Within PBEsol, MoIr2 in No. 62 is found to have a volume of the unit cell (Z = 4) of 172.1 Å³.